Calculated properties

Crystal & Symmetry & Theory & Result \\
\hline
monoclinic K$_{3}$BP$_{2}$ & No. 15 & DFT (r2SCAN) & volume of the unit cell (24 atoms) 695.3 Å³ \\
monoclinic Ag$_{6}$AuSn$_{2}$ & No. 15 & DFT (r2SCAN) & unit-cell volume (36 atoms) 686.2 Å³ \\
tetragonal ordered CdS$_{0.5}$Se$_{0.5}$ & No. 115 & PBE+D3 & unit cell volume (4 atoms) 106.6 Å³ \\
monoclinic Ni$_{3}$SiS$_{4}$ & No. 5 & DFT (r2SCAN) & volume of the unit cell 266.4 Å³; number of atoms in the cell 16 \\
monoclinic YAgS$_{2}$ & No. 5 & vdW-DF-cx & unit cell volume 172.4 Å³; number of atoms in the cell 8; volume per atom 21.55 Å³ \\
cubic Ca$_{3}$InH & No. 221 & DFT (r2SCAN) & unit cell volume 123.1 Å³; number of formula units Z 1 \\
triclinic Cd$_{2}$ZnHg$_{3}$S$_{5}$Te & No. 1 & PET-OMat-S (machine-learned potential) & unit cell volume 323.1 Å³; number of formula units Z 1 \\
GeSn2Te3 & P-3m1 & optB88-vdW & unit-cell volume 194.5 Å³; number of formula units Z 1 \\
ScInN2 & P4/mmm & DFT (PBE) & cell volume V 49.11 Å³; number of formula units Z 1 \\
1T-PdSe$_{2}$ & - & DFT (r2SCAN) & unit cell volume (3 atoms) 61.53 Å³ \\
trigonal TeAsI & No. 156 & PBEsol+D3(BJ) & unit-cell volume 86.05 Å³; number of atoms in the cell 3; volume per atom 28.68 Å³ \\
In2AlGaP2As2 & P2 & hybrid DFT (HSE06) & unit-cell volume 193.2 Å³; number of formula units Z 1; volume per atom 24.15 Å³ \\
MoIn31P32 & Cmm2 & r2SCAN+rVV10 & conventional cell volume 3249 Å³; number of atoms in the cell 128 \\
RbPSe6 & Pca21 & r2SCAN+rVV10 & cell volume (32 atoms) 922.2 Å³; volume per atom 28.82 Å³ \\
Cd2AsBr & P3m1 & DFT (PBEsol) & conventional cell volume 106.1 Å³; number of atoms in the cell 4 \\
PdTe2 & P-3m1 & MS1 & cell volume V (Z = 1) 71.83 Å³; volume per atom 23.94 Å³ \\
monoclinic RhRu$_{2}$O$_{6}$ & No. 12 & DFT (r2SCAN) & volume of the conventional unit cell (Z = 4) 375.1 Å³ \\
monoclinic Rb$_{9}$O$_{2}$ & No. 11 & r2SCAN+rVV10 & volume of the unit cell (22 atoms) 1310 Å³ \\
hexagonal SiTe & No. 186 & optB86b-vdW & cell volume V 205.1 Å³; number of atoms in the cell 8 \\
orthorhombic TiGeO$_{4}$ & No. 65 & rSCAN & cell volume V 119.2 Å³; number of atoms in the cell 12 \\
trigonal PbSi$_{2}$C$_{3}$ & No. 156 & DFT (PBEsol) & cell volume 76.23 Å³; number of formula units Z 1 \\
fluorite-type NiSi$_{2}$ & - & GFN1-xTB (tight binding) & volume of the unit cell (Z = 4) 179.6 Å³ \\
orthorhombic LiAuSe & No. 67 & r2SCAN+rVV10 & cell volume V 254.5 Å³; number of formula units Z 4; volume per atom 21.21 Å³ \\
monoclinic AgO & - & DFT (r2SCAN) & unit cell volume (Z = 4) 108.2 Å³; volume per atom 13.53 Å³ \\